DFT results

At the r2SCAN+SOC level, conduction-band electrons in BaZnO₂ (space group Cmcm, No. 63) shows a peak relaxation-time-normalized power factor at 300 K of 2.5 ×10¹⁰ W/(m K² s), a peak relaxation-time-normalized power factor at 600 K of 7.0 ×10¹⁰ W/(m K² s) and a peak relaxation-time-normalized power factor at 900 K of 16 ×10¹⁰ W/(m K² s).

At the r2SCAN meta-GGA level, ZnNbO3F (space group C2/m) shows an elastic stiffness C11 of 170 GPa, an elastic stiffness C12 of 97.3 GPa, an elastic stiffness C13 of 104 GPa, an elastic stiffness C22 of 217 GPa, an elastic stiffness C23 of 103 GPa and an elastic stiffness C33 of 264 GPa.

According to rVV10, TeP2O6F2 (space group P-3) (+1% biaxial strain in the (0001) plane) has a strain energy per atom of 0.419 meV per atom and a half-trace of the in-plane stress tensor (compression negative) of 0.457 GPa.

According to r2SCAN meta-GGA, LaY₇O₁₂ (space group I2₁2₁2₁, No. 24) has an electron DOS mass m_de of 0.60 mₑ, an electron effective density of states (Nc) at 300 K of 1.2e+19 cm⁻³, a CB1–CB2 separation of 0.50 eV, a valence-band hole effective mass of 4.6 mₑ, an effective hole mass for density of states calculations of 6.1 mₑ and an effective density of states at the valence band edge at 300 K of 3.8e+20 cm⁻³.

At the r2SCAN with HSE06 band edges level, InGaP₂(110) covered by TaNi₂ (remark: this method failed its lab check) shows an n-type barrier height of 0.82 eV and a p-type barrier height of 0.91 eV.

At the r2SCAN meta-GGA level, SrAg₃Al (space group Cmcm, No. 63) shows an electronic density of states at the Fermi level N(E_F) of 0.37 per eV per atom.

According to r2SCAN meta-GGA, BaNb₅O₈ (space group P4/m, No. 83) has a total magnetic moment per atom of 0.00 Bohr magnetons per atom.

At the r2SCAN+DMFT at 600 K with a fixed double counting, paramagnetic level, Ti₃(CN₂)₄ (space group P6₃/mmc, No. 194) (double counting: fixed, bands: r2scan, kelvin: 600) shows a PM-state E_gap (DMFT) of 0.0 eV, a max. long-lived local moment m_z (DMFT, PM phase) of 0.45 μB and a largest single-axis instantaneous local moment from dynamical mean-field theory of 1.50 μB.

At the r2SCAN meta-GGA level, the (110) surface of Ti3NiAl2N (space group Fd-3m) (ending in Al over 2 Ti) shows a WF of 3.74 eV.

At the GGA-PBEsol level, MoN₂ (space group P6̄m2, No. 187) (+1.5% biaxial strain in the (0001) plane) shows a strain energy per atom of 8.264 meV per atom and a half-trace of the in-plane stress tensor (compression negative) of 9.384 GPa.

According to r2SCAN meta-GGA, Mg3In4Sn (space group C2/m) has an imaginary part of the interband dielectric function at 3 eV of 7.7 and an imaginary part of the interband dielectric function at 5 eV of 1.8.

According to HSE06+D3, C₉H₇N₅ (space group P1̄, No. 2) (at 4.5 GPa) has a calculated band gap E_g of 4.45 eV.